hexagonal AuSn in P6/mmm, no. 191 by TM -> theoretical bandgap 0.00 eV [experimental value: AuSn (B8_1, P63/mmc): band gap = 0 eV (a metal, no gap)]